Simulation summary

monoclinic Ba1 O6 Sr2 W1 in #14 was studied in r2SCAN, where its mean atoms-in-molecules (AIM) basin volume for Ba equals 23.6 Å³, its mean atoms-in-molecules (AIM) basin volume for Sr equals 17.1 Å³, its mean atoms-in-molecules (AIM) basin volume for W equals 8.7 Å³ and its mean atoms-in-molecules (AIM) basin volume for O equals 15.1 Å³.